Calculated properties

melt-quenched amorphous Si-Al-O-N (cation ratio Si:Al = 72:28, N/(N+O) = 0.37) was studied in r2SCAN+rVV10 (remark: a learned potential made the glass), where its phonon contribution to the entropy at 300 K equals 1.47 k_B per atom and its zero point energy E$_{ZP}$ equals 104 meV/atom.
Within r2SCAN meta-GGA, orthorhombic ZrCo$_2$Ni in Cmcm is found to have a distance to the convex hull of 90 meV/atom, a cohesive energy per atom of 5.15 eV atom⁻¹, a DOS at the Fermi level of 0.67 per eV per atom, an unrenormalised electronic heat capacity coefficient of 6.32 mJ/(mol K²) and a density ρ of 8.36 g/cc.